Calculated properties

| Formula | Symmetry | Theory | Result |
|---|---|---|---|
| monoclinic ZrO2 | P21/c | rigid-ion Morse (force field) | cell volume (12 atoms) 141.6 Å³ |
| Fe$_{5}$Zn | No. 65 | MACE-MPA-0 (machine-learned potential) | volume of the conventional unit cell (12 atoms) 145.6 Å³ |
| CsCuS$_{6}$ | No. 2 | revPBE+D3 | conventional cell volume (32 atoms) 779.5 Å³ |
| Cu$_{9}$InSnSb | No. 99 | PBE | unit cell volume (Z = 1) 176.3 Å³; volume per atom 14.70 Å³ |
| WRu$_{8}$ | No. 139 | LDA | volume of the unit cell 241.0 Å³; number of formula units Z 2 |
| InAl$_{3}$PSb$_{3}$ | No. 160 | PET-MAD-S 1.6 (machine-learned potential) | cell volume (hexagonal axes) 683.6 Å³; number of formula units Z 3 |
| Cs$_{48}$CrAg$_{15}$Te$_{16}$ | No. 107 | r2SCAN | conventional cell volume 8632 Å³; number of formula units Z 2 |
| LaGd$_{2}$Mg$_{3}$CdIn$_{2}$ | No. 38 | r2SCAN | cell volume 480.8 Å³; number of atoms in the cell 18 |